Compound	Space group	System	Functional	E$_{g}$ of the adopted band structure in HSE06 with spin-orbit interaction [eV]
Cu$_{2}$GaAlTe$_{2}$S$_{2}$	C2	-	r2SCAN's bands fitted to HSE06's (with spin-orbit coupling)	1.51
AgGaTe$_{2}$ (silver gallium ditelluride)	Pna2$_{1}$	temperature: 900, bands: hse06, carriers: electrons, doping: 19	r2SCAN's bands fitted to HSE06's (with spin-orbit coupling)	1.08
Mo$_{2}$SbAs$_{3}$O$_{12}$	Pm	-	r2SCAN's bands fitted to HSE06's (with spin-orbit coupling)	3.05
ZrGeTe$_{4}$	Cmc2$_{1}$	-	r2SCAN's bands fitted to HSE06's (with spin-orbit coupling)	0.44
Mg3V2O8	Cmce	-	r2SCAN's bands fitted to HSE06's (with spin-orbit coupling)	5.10
Cu2Zn3(AsO4)4	P1	-	r2SCAN's bands fitted to HSE06's (with spin-orbit coupling)	2.03